At the r2SCAN meta-GGA level, Nb4VMo [P-3m1] shows a unit-cell volume (Z = 1) of 100.7 Å³.
At the r2SCAN meta-GGA level, NbPdGa [I4mm] shows a unit-cell volume (6 atoms) of 93.01 Å³.
At the rev-vdW-DF2 level, TiNbS4 [P-1] shows a unit-cell volume of 114.1 Å³ and a number of atoms in the cell of 6.
At the rev-vdW-DF2 level, GaAlSeS [P3m1] shows a unit-cell volume (4 atoms) of 93.40 Å³.
According to r2SCAN meta-GGA, Ti3MnIr2 [P4/mmm] has a unit-cell volume (Z = 1) of 85.14 Å³.
According to r²SCAN+rVV10, VO2(ClO2) [Cmc21] has a unit-cell volume of 326.2 Å³ and a number of atoms in the cell of 24.
At the MACE-MPA-0 (machine-learned potential) level, Cs2Rb2OBr2 [I4/mmm] shows a unit-cell volume (Z = 2) of 573.1 Å³.
At the PET-MAD-S 1.6 (machine-learned potential) level, AuAsSn2O6 [Pmm2] shows a unit-cell volume of 136.5 Å³ and a number of formula units Z of 1.
According to r2SCAN meta-GGA, Sc3Ni3In [Cmcm] has a unit-cell volume of 476.3 Å³ and a number of formula units Z of 4.
According to DFT (PBEsol), Ge2Sn9C [P3m1] has a unit-cell volume (12 atoms) of 355.9 Å³ and a volume per atom of 29.66 Å³.
At the r²SCAN+rVV10 level, Sc2Si2Te3Se2S [P1] shows a unit-cell volume of 272.9 Å³, a number of atoms in the cell of 10 and a volume per atom of 27.29 Å³.
At the SevenNet-0+D3(BJ) (machine-learned potential) level, RbK4AgSb2 [R-3m] shows a unit-cell volume (hexagonal axes, 24 atoms) of 879.2 Å³.
At the HSE06 hybrid DFT level, In5AgSeS7 [R3m] shows a unit-cell volume (hexagonal axes) of 982.9 Å³, a number of formula units Z of 3 and a volume per atom of 23.40 Å³.
At the r2SCAN meta-GGA level, Ca4MgTe4S [Immm] shows a unit-cell volume (20 atoms) of 590.3 Å³.
At the PET-OMAD-S (machine-learned potential) level, rock-salt lanthanum phosphide shows a unit-cell volume of 215.4 Å³ and a number of formula units Z of 4.
At the PBE+U level, EuAu3Ge [P4/nmm] shows a unit-cell volume (Z = 2) of 225.9 Å³ and a volume per atom of 22.59 Å³.
According to MACE-MPA-0 (machine-learned potential), CaMgCu2As2 [P-3m1] has a unit-cell volume (Z = 1) of 111.0 Å³.
According to r2SCAN meta-GGA, germanium [I4/mmm] has a unit-cell volume of 37.17 Å³ and a number of atoms in the cell of 2.
According to DFT (PBEsol), InGaAsN [I212121] has a unit-cell volume of 294.1 Å³ and a number of formula units Z of 4.
At the DFT (PBEsol) level, La4CuNiO8 [Cmmm] shows a unit-cell volume (28 atoms) of 391.1 Å³.
At the GFN1-xTB (tight binding) level, ordered InP0.8As0.2 [I-4m2] shows a unit-cell volume (20 atoms) of 537.6 Å³.
According to MACE-MPA-0 (machine-learned potential), YZnSbO [R-3m] has a unit-cell volume (hexagonal axes) of 487.1 Å³, a number of atoms in the cell of 24 and a volume per atom of 20.30 Å³.
At the r2SCAN meta-GGA level, rock-salt ZrN [Fm-3m] shows a unit-cell volume of 96.46 Å³ and a number of atoms in the cell of 8.
At the r2SCAN meta-GGA level, yaroshevskite (Cu9V4O18Cl2) shows a unit-cell volume (33 atoms) of 440.9 Å³.
According to MACE-MPA-0 (machine-learned potential), VF2 [P42/mnm] has a unit-cell volume of 78.14 Å³ and a number of formula units Z of 2.
At the r2SCAN meta-GGA level, Ba2SrC6F5 [P3m1] shows a unit-cell volume (Z = 1) of 207.2 Å³.
At the r²SCAN+D3(BJ)-ATM level, Rb2HOCl [P21/m] shows a unit-cell volume (Z = 2) of 236.7 Å³.
According to DFT (PBEsol), TiTaAlC [P-6m2] has a unit-cell volume (Z = 2) of 110.5 Å³.
According to r²SCAN+rVV10, K2HgSnSe4 [I-42m] has a unit-cell volume of 449.3 Å³ and a number of formula units Z of 2.
At the r²SCAN+SOC level, Ti6SnBi2 [P-62m] shows a unit-cell volume of 178.1 Å³, a number of atoms in the cell of 9 and a volume per atom of 19.79 Å³.
According to HSE06 hybrid DFT, ordered Hg0.5Zn0.5Te [I-42d] has a unit-cell volume (16 atoms) of 511.3 Å³.
At the DFT (PBEsol) level, HgPbSe2 [P-4m2] shows a unit-cell volume (Z = 1) of 135.1 Å³.